DFT results

formula & space group & method & film's extinction coefficient k at 193 nm & film's refractive index n at 193 nm & thickness for an optical density of 3 at 193 nm [nm] \\
\hline
Al5Se8 & F-43m & r²SCAN+rVV10, with independent particles & 2.31 & 2.57 & 44 \\
HfCu₂Al₅ & I4/mmm & r²SCAN, with independent particles & 2.42 & 0.90 & 47 \\
Ta₅Sn₂Ge & Cmcm & r²SCAN, with independent particles & 2.39 & 2.17 & 44 \\